First-principles data

Compound & Symmetry & System & Theory & Remark & Result \\
\hline
Cl$_4$FO$_2$U$_2$ & Cmmm & - & r2SCAN+U & - & nearest-neighbour U–O distance 2.06 angstrom; nearest-neighbour U–F distance 2.32 angstrom; nearest-neighbour U–Cl distance 2.71 angstrom \\
Sc$_3$Tc & P6$_3$/mmc & - & r2SCAN meta-GGA & - & intermediate principal plasma energy normalized to the largest 0.93; solar absorptivity of a planar surface 38 %; visible light transmittance of a film 200 nm thick 0.00 %; −ε$_1$/ε$_2$ at 555 nm 0.21; reflectivity at 555 nm 60 %; reflectance difference between polarizations at 555 nm 4 points \\
AlCuGa$_2$La & Imm2 & - & HSE06 hybrid DFT & doubtful: it includes the strain energy of another functional's geometry & heat of formation -0.61 eV/atom \\
Sc$_2$ZnZr & P4/mmm & - & r2SCAN meta-GGA & - & largest local spin moment inside an integration sphere 0.29 μ_B \\
CaGe$_2$PtRh & I$\bar{4}$m2 & - & r2SCAN meta-GGA & - & unscreened free-carrier plasma energy ħω_p 4.01 eV; minimum Drude plasma frequency over polarization directions 3.78 eV; lowest plasmon energy ħω_pl 14.73 eV; −ε$_1$/ε$_2$ at 633 nm 0.20; α$_s$ (opaque sample) 45 %; fraction of daylight transmitted by a 10-nm-thick film 36 % \\
VMo2Cr & P4/nmm & no spin & r2SCAN meta-GGA & - & density 8.77 g/cm³; cohesive energy 4.83 eV/atom; electronic density of states at the Fermi level N(E$_F$) 0.55 per eV per atom \\
MoRhTiV & F$\bar{4}$3m & - & r2SCAN meta-GGA & - & shear modulus 99.7 GPa; E 260 GPa; Poisson's ratio 0.31; density 8.60 g/cm³; bulk modulus 224 GPa; universal elastic anisotropy index 0.58 \\
MgSi$_2$Yb$_2$ & P4/mbm & - & r2SCAN meta-GGA & - & shear modulus 51.7 GPa; E 121 GPa; Poisson's ratio 0.18; density 6.52 g/cm³; bulk modulus 62.3 GPa; universal elastic anisotropy index 0.63 \\
GeLi$_2$S$_2$Se$_2$Sr & C2 & (001) plane strained biaxially by -1% & r2SCAN meta-GGA & without LO-TO splitting & highest Γ-point phonon frequency 396 cm⁻¹ \\
K$_2$LiS$_4$Sb & I$\bar{4}$2m & - & r2SCAN+rVV10 & - & energy above the hull (EAH) 8 meV/atom; cohesive energy 3.37 eV/atom; density 2.85 g/cm³; ΔH$_f$ (incl. SOC) -1.044 eV/atom \\
Eu$_2$HfP$_4$Zr & P2/m & - & GGA-PBEsol & not the ground state & ⟨d$_{NN}$⟩ (Eu site, 6-fold coordination) 2.828 angstrom \\
Ca4YScS6 & C2/m & on the lattice of Ca4YScSe6 & BEEF-vdW & - & DOS near E$_F$ (about ±0.4 eV) 0.485 states/eV per atom \\